Calculated properties

Compound & Space group & Method & Result \\
\hline
triclinic C14H13CoNO7 & P-1 & r2SCAN+rVV10 & magnetization 0.11 T \\
Cu$_2$F$_8$GdNa & I422, No. 97 & r2SCAN+U & magnetization 0.39 T \\
Cs$_2$MnSe$_3$ & Cmcm, No. 63 & r2SCAN+rVV10 & magnetization 0.18 T; spin polarization at E$_F$ 100 % \\
CCl$_3$Gd$_3$ & I4$_1$32, No. 214 & DFT (r2SCAN) & magnetization 0.007 T; spin polarization at E$_F$ 35 % \\
NiIrGa & C2/m & DFT (r2SCAN) & magnetization 0.18 T; spin polarization at E$_F$ -23 % \\
K3Ca2UO6 & C2/m & r2SCAN+U & magnetization 0.060 T \\
AlFe$_8$Hf$_2$Nb & R3m, No. 160 & DFT (r2SCAN) & magnetization 1.07 T; spin polarization at E$_F$ -3 % \\
CuSO4·3H2O & Cc & r2SCAN+U & magnetization 0.088 T \\
CGa$_2$Mn$_6$ & P4/mmm, No. 123 & DFT (r2SCAN) & magnetization 0.49 T; spin polarization at E$_F$ -17 % \\
Co$_5$Sc$_{12}$Sn & Immm, No. 71 & DFT (r2SCAN) & magnetization 0.014 T; spin polarization at E$_F$ 28 % \\
Cu$_3$MgO$_{14}$V$_4$ & P1, No. 1 & DFT (r2SCAN) & magnetization 0.040 T \\
Cu$_2$La$_5$Sn & I4/mcm, No. 140 & DFT (r2SCAN) & magnetization 0.057 T; spin polarization at E$_F$ 3 % \\
Sr4Mn3Ge3O15 & P63/m & r2SCAN+U & magnetization 0.38 T; spin polarization at E$_F$ 100 % \\
ordered La$_2$Mg$_{0.5}$Zn$_{2.5}$ & P4/mmm, No. 123 & DFT (r2SCAN) & magnetization 0.005 T; spin polarization at E$_F$ -4 % \\
CrEu$_3$O$_6$ & Cmc2$_1$, No. 36 & DFT (r2SCAN) & magnetization 1.67 T; spin polarization at E$_F$ 100 % \\
Cl$_6$H$_2$Pu & C2/c, No. 15 & r2SCAN+rVV10 & magnetization 0.21 T \\
Ni$_3$Pt$_3$Rh$_2$ & Immm, No. 71 & DFT (r2SCAN) & magnetization 0.62 T; spin polarization at E$_F$ -51 % \\
Cr$_{12}$Ga$_2$Mg$_3$Se$_{24}$ & I-4m2, No. 119 & DFT (r2SCAN) & magnetization 0.47 T \\
CdLi$_2$Se$_4$U & P2/m, No. 10 & DFT (r2SCAN) & magnetization 0.13 T \\
CFe$_4$Zn & C2/c, No. 15 & DFT (r2SCAN) & magnetization 1.67 T; spin polarization at E$_F$ -46 % \\
AlCaO$_6$Os & P-31c, No. 163 & DFT (r2SCAN) & magnetization 0.11 T; spin polarization at E$_F$ 100 % \\
Fe$_2$O$_9$Sr$_3$Tc & C2/m, No. 12 & r2SCAN+U & magnetization 0.26 T; spin polarization at E$_F$ -100 % \\
PuAsN & Cmcm & DFT (r2SCAN) & magnetization 0.89 T; spin polarization at E$_F$ 83 % \\
GdUIr2 & P21/m & DFT (r2SCAN) & magnetization 1.23 T; spin polarization at E$_F$ 33 % \\